DFT results

| crystal | symmetry | system | theory | remark | result |
|---|---|---|---|---|---|
| MnCrF$_{5}$ | C2/c | - | r²SCAN+U | - | B/G 2.39; longitudinal sound velocity v$_{L}$ 6.06 km/s; v$_{t}$ 3.14 km/s; average elastic wave velocity v$_{m}$ 3.52 km/s; T$_{D}$ 446 K; minimum phonon thermal conductivity 1.2 W/(m·K) |
| Cr(110) on NiSi(011) (MnP structure) | - | - | r²SCAN+rVV10 | this method failed its lab check | interfacial cleavage energy 3.49 J m-2; metal–substrate work of adhesion W$_{a}$ (not exceeding 2σ_metal) 3.49 J m-2; wetting angle θ 83 ° |
| HfPt2O6 | P-31m | - | r²SCAN | - | lowest zone-center optical phonon frequency (negative if imaginary) 155.4 cm^-1; κ$_{l}$,avg (300 K) 30.81 W/(m·K); κ$_{L}$ (⊥ c, 300 K) 34.67 W/(m·K); lattice thermal conductivity in the c direction at 300 K 23.09 W/(m·K); mean phonon thermal conductivity κ$_{ph}$ at 300 K, excluding phonon-isotope scattering 31.11 W/(m·K) |
| HfCoRhCu | Pmmm | - | r²SCAN | - | DOS at E$_{F}$ with SOC 0.38 per eV per atom; spin-orbit-corrected cohesive energy E$_{coh}$ 5.36 eV per atom |
| Cr$_{5}$Se$_{8}$ | C2/m | - | r²SCAN | - | NN Cr–Se separation 2.45 Å |
| Li$_{2}$PbSi | F$\bar{4}$3m | - | PET-OMAD-S (machine-learned potential) | without LO-TO splitting | top zone-centre optical mode 247 cm^-1 |
| LiSrLaTeO$_{6}$ | F$\bar{4}$3m | - | r²SCAN | - | calculated VBM–CBM gap 4.19 eV |
| Al2Nb4MoW5 | Cm | - | LDA | - | electronic density of states near the Fermi level (within about 0.4 eV) 0.739 states/eV per atom |
| MgIrGa4 | Pmma | - | r²SCAN | - | unscreened Drude plasma frequency ħω_p 4.10 eV; minimum principal-axis bare plasma energy ħω_p,min 3.51 eV; lowest plasmon energy 15.18 eV; solar absorptance at zero transmittance 43 %; daylight transmittance of a 10 nm film 13 %; spectral width of the indefinite-permittivity range 0.00 eV |
| SrCaAgBi | F$\bar{4}$3m | - | r²SCAN+rVV10 | - | B/G 1.64; longitudinal sound velocity v$_{L}$ 3.35 km/s; v$_{t}$ 1.95 km/s; average elastic wave velocity v$_{m}$ 2.16 km/s; T$_{D}$ 208 K; minimum phonon thermal conductivity 0.42 W/(m·K) |
| FrTl$_{5}$I$_{6}$ | C2/m | - | r²SCAN+rVV10 | - | E$_{hull}$ 39 meV atom⁻¹; volumetric mass density 6.23 g/cc; E$_{form}$ (SOC) -0.783 eV per atom |
| triclinic CaSi$_{2}$O$_{5}$ | - | (100) surface plane, terminated by O over Si, O and O and, on the other side, terminated by O over CaO | r²SCAN | - | mean E$_{surf}$ 1.23 J m-2; position of filled surface states above the valence band edge 1.03 eV; onset of empty surface states below the bulk CB edge 1.35 eV; mean direction-averaged surface stress (tensile positive) -0.4 N/m |
| HfCo$_{2}$RuB | P4/mmm | Ru-99 Moessbauer spectrometry | r²SCAN | - | isomer shift (IS) at the Ru site relative to Ru metal -0.13 mm/s; quadrupolar coupling constant at the Ru nucleus -0.65 mm/s; principal component of the electric field gradient at the ruthenium site -8.39 ×10²¹ V/m²; (V$_{xx}$ − V$_{yy}$)/V$_{zz}$ at the Ru site 0.00 |
| amorphous 44.3Ta$_{2}$O$_{5}$-47.3PbO-8.4Al$_{2}$O$_{3}$ (mol%) | - | - | r²SCAN+rVV10 | a learned potential made the glass; this method failed its lab check; its conductivities tend to be low | AF thermal conductivity at 100 K 0.275 W/(m·K); AF thermal conductivity at 150 K 0.367 W/(m·K); AF thermal conductivity at 200 K 0.435 W/(m·K); AF thermal conductivity at 250 K 0.486 W/(m·K); AF thermal conductivity at 400 K 0.573 W/(m·K); AF thermal conductivity at 500 K 0.601 W/(m·K) |
| CuGa(SO$_{4}$)$_{2}$ | C2/m | - | r²SCAN | - | frequency of the highest polar LO mode 1271 cm^-1 |
| BaPd$_{4}$In$_{2}$ | I4/mcm | - | r²SCAN | - | Drude plasma frequency 3.95 eV; Fermi velocity v$_{F}$ (rms) 4.85 ×10⁵ m/s; ρ$_{0λ}$ product 16.5 ×10⁻¹⁶ Ω m²; minimum plasma energy ħω_p 3.59 eV; ħω_p (max) 4.57 eV; ρλ along the most favorable axis 12.2 ×10⁻¹⁶ Ω m² |
| AlNbCl8 | Cmcm | - | r²SCAN+rVV10 | - | E$_{hull}$ 20 meV atom⁻¹; cohesive energy per atom 3.77 eV per atom; volumetric mass density 2.52 g/cc |
| Sm$_{2}$UO$_{6}$ | Immm | - | r²SCAN | - | VB1–VB2 splitting 0.34 eV |
| C22H30MgN4O12 | P-1 | - | HSE06 | - | calculated VBM–CBM gap 4.57 eV |
| ordered AlP$_{0.75}$As$_{0.25}$ | P3m1 | - | HSE06 | - | formation energy -0.70 eV per atom |
| Cu2ZrSi | Cmcm | - | r²SCAN | - | abs(C$_{Q}$) for Zr 14.3 MHz; highest Zr NQR frequency 3.86 MHz; principal component of the electric field gradient at the silicon site 3.49 ×10²¹ V/m²; (V$_{xx}$ − V$_{yy}$)/V$_{zz}$ at the Si site 0.57 |
| Hf$_{2}$TiRh$_{3}$ | Immm | - | r²SCAN | - | small-sphere absorption in water over the 400–700 nm range 11 μm²/μm³; small-sphere absorption in water over the 700–1350 nm range 4.8 μm²/μm³ |
| Sc$_{5}$Cr$_{2}$C$_{7}$ | Cmmm | - | r²SCAN | - | rigidity modulus 104 GPa; modulus of elasticity 255 GPa; Poisson's ratio ν 0.22; volumetric mass density 4.17 g/cc; bulk modulus (K) 154 GPa; A^U 0.75 |
| LaAg5Al7 | Imm2 | - | r²SCAN | - | worst-axis ρ$_{0λ}$ 22.7 ×10⁻¹⁶ Ω m² |
| SrS3 | P-421m | Se on S's site, site 2c at 0 0.5 0.19, in the growth that favours it most | r²SCAN with HSE06 band edges | further charges may be stable | formation energy at the VBM for charge state 0 0.11 eV |
| SrPdP | I41md | -1% uniaxial strain along [100] | MACE-MPA-0 (machine-learned potential) | - | lowest zone-center optical phonon frequency (negative if imaginary) 81.37 cm^-1 |
| Rb$_{2}$Ba$_{6}$Sb$_{5}$HO | I4/mcm | - | r²SCAN+rVV10 | - | rigidity modulus 17 GPa; modulus of elasticity 42 GPa |
| K2PuCl6 | P-1 | - | r²SCAN+rVV10 | - | E$_{hull}$ 9 meV atom⁻¹; cohesive energy per atom 3.75 eV per atom; volumetric mass density 3.38 g/cc; E$_{form}$ (SOC) -2.271 eV per atom |
| ordered LaZn$_{1.5}$Hg$_{2.5}$ | C2 | - | MACE-MPA-0 (machine-learned potential) | - | average volume per atom 24.1 Å^3/atom |
| WMoSiGe3 | Cm | - | PBEsol | - | bulk modulus 195 GPa |
| Sr$_{2}$SiO$_{3}$Cl$_{2}$ | I4/m | - | r²SCAN shifted to the HSE06 gap | - | static refractive index n(0) 1.69; electronic contribution to the dielectric constant 2.86; n(589 nm) 1.71; Δn (long-wavelength limit) 0.021; birefringence (λ = 589 nm) 0.022; ν$_{d}$ 56 |
| Fe (110)/Al-terminated γ-LiAlO2-structured LiAlO$_{2}$ (101) interface | - | - | r²SCAN+rVV10 | this method failed a lab check: a work of adhesion's change between two substrates | interfacial cleavage energy 1.85 J m-2; metal–substrate work of adhesion W$_{a}$ (not exceeding 2σ_metal) 1.85 J m-2; wetting angle θ 110 ° |